At the GGA-PBEsol level, MgPbSeTe (P3m1) shows a unit cell volume of 137.0 Å³ and a number of atoms in the cell of 4.
At the r²SCAN level, ZrLa3N4 (P-1) shows a unit cell volume (32 atoms) of 528.0 Å³.